We ran r²SCAN+rVV10 on CuSe3Br (space group Pmna) and found that its total spin moment is 0.00 μB/formula unit.

We ran vdW-DF2 on MgPt4Ni2Pd2 (space group Imm2, #44) (remark: another spin order may be lower) and found that its total spin moment is 2.11 μB/formula unit.

When Ruddlesden-Popper Sr3Cr2O7 is calculated with r²SCAN+U (remark: the magnetic order is undecided), the total spin moment is 0.00 μB/formula unit.

We ran HISS on Co2Ru4Ge2Si (space group Amm2, #38) (remark: another spin order may be lower) and found that its total spin moment is 6.83 μB/formula unit.

When Sb2As2S5I2 (space group C2, #5) is calculated with r²SCAN+rVV10, the total spin moment is 0.00 μB/formula unit.

When K2Hf2As2O (space group I4/mmm, #139) is calculated with DFT (r2SCAN), the total spin moment is 0.86 μB/formula unit.

When Ca2MgMn6P6 (space group R-3) is calculated with r²SCAN+rVV10, the total spin moment is 0.00 μB/formula unit.

We ran DFT (r2SCAN) on W2Mn3Au (space group P63/mmc) (remark: another spin order may be lower) and found that its total spin moment is 2.48 μB/formula unit.

When K2PaNpO6 (space group Fm-3m, #225) is calculated with DFT (r2SCAN), the total spin moment is 2.0 μB/formula unit.

When Li2CaZrF8 (space group I-4m2) is calculated with hybrid DFT (HSE06), the total spin moment is 0.00 μB/formula unit.

When Sr3NdO4 (space group P2/c, #13) is calculated with r²SCAN+rVV10 (remark: 4f moments left out), the total spin moment is 0.00 μB/formula unit.

When HfTiSe4 (space group P-3m1, #164) is calculated with r²SCAN+rVV10, the total spin moment is 0.00 μB/formula unit.

When Ag6BiSbS8 (space group P-42m) is calculated with r²SCAN+rVV10, the total spin moment is 0.00 μB/formula unit.

When Mn2FeSn (space group F-43m, #216) is calculated with hybrid DFT (HSE06) (remark: another spin order may be lower), the total spin moment is 10.75 μB/formula unit.

We ran r²SCAN+U on NaLiFe2Si4O12 (space group C2, #5) and found that its total spin moment is 0.00 μB/formula unit.

When CaLa2Ni6 (space group P-3m1, #164) is calculated with DFT (r2SCAN), the total spin moment is 0.00 μB/formula unit.